First-principles data

tetragonal MgHg4Se4Te (I-4m2), +3.6% (001) biaxial strain, out-of-plane dimension fixed / PET-OMat-S (machine-learned potential) / lowest optical-branch frequency at the BZ center (negative for an imaginary mode) 22.51 1/cm